{"formula": "orthorhombic Sc6Co2In", "sg": "Immm", "xc": "r²SCAN", "volume scaling exponent of the magnetic moment": 6.07, "bulk modulus (K) [GPa]": 73.6}
{"formula": "2-MnP4", "case": "vacant Mn site (Va_Mn)", "xc": "r2SCAN with HSE06 band edges", "remark": "further charges may be stable", "emission linewidth at room temperature for hole capture by the -2 charge state [eV]": 0.23}
{"formula": "tetragonal Li2RaSiS4", "sg": "I-42m", "xc": "r²SCAN", "mean atomic volume [Å³ per atom]": 23.0}
{"formula": "trigonal CsErTa6Br18", "sg": "P-31c", "xc": "r2SCAN+rVV10", "first-neighbor distance r(Ta–Br) [angstrom]": 2.59, "first-neighbor distance r(Er–Br) [angstrom]": 2.78, "first-neighbor distance r(Cs–Br) [angstrom]": 3.93}
{"formula": "monoclinic Na3NdSc2Te6", "sg": "C2/m", "xc": "r2SCAN+rVV10", "remark": "4f levels left out", "distance to the convex hull [meV atom⁻¹]": 12, "mass density [g/cm³]": 4.94, "formation energy with SOC [eV/atom]": -1.441}
{"formula": "monoclinic Cs3Ba2NpO6", "sg": "C2/m", "xc": "r²SCAN", "mean atomic volume [Å³ per atom]": 21.8}
{"formula": "YTi2BiO6", "sg": "I4mm", "xc": "r²SCAN", "mass density [g/cm³]": 5.189, "nearest-neighbor distance averaged over all atoms [angstrom]": 1.987, "a-axis lattice constant [angstrom]": 3.941, "lattice parameter c [angstrom]": 20.18, "⟨dNN⟩ (Y site, 5-fold coordination) [angstrom]": 2.179}
{"formula": "orthorhombic Ni2Pt", "sg": "Immm", "xc": "r2SCAN with spin–orbit coupling", "orbital moment per Pt atom (M ∥ a) [μ_B]": 0.147}
{"formula": "YNi3Al2", "sg": "P6/mmm", "xc": "r²SCAN", "PDOS(EF) of yttrium 4d orbitals per eV per atom of Y": 0.52, "PDOS(EF) of nickel 3d orbitals per eV per atom of Ni": 0.39, "PDOS(EF) of aluminum 3p orbitals per eV per atom of Al": 0.33}
{"formula": "hexagonal antiperovskite Ba3BiN", "xc": "the study of doping limits (r2SCAN, against HSE06's band edges)", "depth of the n-type pinning level below the bottom of the conduction band [eV]": -0.25, "p-type doping limit above the VBM [eV]": 0.18}
{"formula": "Y3Al4Sn2", "sg": "P-62m", "xc": "r²SCAN", "calculated band-gap energy [eV]": 0.00}
{"formula": "monoclinic Tl2TiCl2F4", "sg": "C2/m", "xc": "r²SCAN", "first-neighbor distance r(Ti–F) [angstrom]": 1.85, "first-neighbor distance r(Ti–Cl) [angstrom]": 2.42, "first-neighbor distance r(Tl–F) [angstrom]": 2.94}